| Compound | Space group | Theory | Calculated E<sub>gap</sub> [eV] |
|---|---|---|---|
| ZnGa8Al2 | C2/m | DFT-r2SCAN | 0.00 |
| C<sub>8</sub>H<sub>3</sub>ClO<sub>3</sub> | #2 | DFT-HSE06 | 3.63 |